| Compound | Space group | Method | Result |
|---|---|---|---|
| tetragonal Mo₂RhPd | P4/mmm | r²SCAN | E_hull 61 meV per atom; atomization energy per atom 5.27 eV/atom; DOS at the Fermi level 0.74 per eV per atom; unrenormalised electronic heat capacity coefficient 6.96 mJ/(mol K²); ρ_calc 11.3 g/cm^3 |
| rhombohedral RhPd₂Sn₄ | R3̄m | r²SCAN | E_hull 61 meV per atom; atomization energy per atom 4.21 eV/atom; DOS at the Fermi level 0.34 per eV per atom; unrenormalised electronic heat capacity coefficient 5.53 mJ/(mol K²); ρ_calc 8.99 g/cm^3; SOC-corrected formation energy -0.395 eV/atom |